DFT results

compound	space group	system	functional	remark	result
Bi2ScO6	P321	-	DFT (r2SCAN)	-	mean Bi Bader volume 14.2 Å³; mean Sc Bader volume 8.3 Å³; mean O Bader volume 14.0 Å³
Mo3NbTaW (100) surface	P21/m	t_film = 13.5 Å	HSEsol	-	theoretical band-gap energy 0.00 eV
δ-Al3Ni2	-	T/K = 300	DFT (r2SCAN)	-	cubic anharmonic force as a percentage of the harmonic force at classical thermal displacements 15; % of heat-carrying phonon scattering from 4ph processes 4; coherence contribution to lattice thermal conductivity in percent 1
chalcopyrite AgAlTe2(101) on tetragonal AgInSe2(101), lattice match 2	-	-	r2SCAN+rVV10 with dielectric-dependent hybrid r2SCAN band edges	not checked against measurements	valence band offset (AgAlTe2 relative to AgInSe2) 0.36 eV; conduction band offset (AgAlTe2 relative to AgInSe2) 1.60 eV
C12H17N4O6P	Pmn21	-	r2SCAN+rVV10	-	mean C Bader volume 9.3 Å³; mean H Bader volume 4.1 Å³; mean P Bader volume 3.6 Å³; mean O Bader volume 18.3 Å³; mean N Bader volume 14.8 Å³
Mn3FePt4	P4/mmm	on the lattice of Mn3FeCo4	DFT (r2SCAN)	doubtful	orbital magnetic moment μL of the most magnetic species 0.011 Bohr magnetons
tetragonal AgYTe2(100) on tetragonal BAsO4(100)	-	-	r2SCAN+rVV10 with HSE06 band edges	-	valence band offset (AgYTe2 relative to BAsO4) 5.05 eV; conduction band offset (AgYTe2 relative to BAsO4) -0.256 eV
CuTe2Cl	P21/c	-	r2SCAN+rVV10	-	ΔE_hull 0.0 meV per atom; crystal binding energy relative to isolated atoms 2.98 eV/atom; theoretical density 5.40 g/cc; ΔEf with SOC -0.370 eV/atom
OSc3Sn	Pm-3m	-	DFT (r2SCAN)	-	total DOS at the Fermi energy calculated with SOC 1.03 per eV per atom
Ga2GeN2SiSr4	Pm	-	DFT-PBEsol	-	ΔHf -0.69 eV/atom
CsLaS2	P63/mmc	on the lattice of CsTbS2	SevenNet-l3i5 (machine-learned potential)	-	minimum optical phonon frequency ω_min at the Γ point (imaginary modes negative) 38.37 1/cm
Co3Mn2Sn	Cmmm	-	DFT-PBEsol	-	volume 12.3 Å3/atom
MgPtIn	P-62m	-	DFT (r2SCAN)	-	plasma energy 5.29 eV; vF,rms 7.86 ×10⁵ m/s; product of electrical resistivity ρ and carrier mean free path λ 14.6 ×10⁻¹⁶ Ω m²; ħω_p,min 5.14 eV; plasma frequency along the direction where it is highest 5.36 eV; resistivity × MFP along the best axis 14.5 ×10⁻¹⁶ Ω m²
FeO3Ti	Cc	-	r2SCAN+U	-	average net Bader charge per Fe atom 1.49 e; average net Bader charge per Ti atom 2.36 e; average net Bader charge per O atom -1.28 e
K4AgBr5	I4	-	hybrid DFT (HSE06)	-	theoretical band-gap energy 4.19 eV
F-43m InP(110) on I-42d CuInSe2(110)	-	-	r2SCAN+rVV10	-	interfacial work of separation 1.39 J/m^2; shortest distance across the interface 2.22 Å; interface dipole Δ -0.166 eV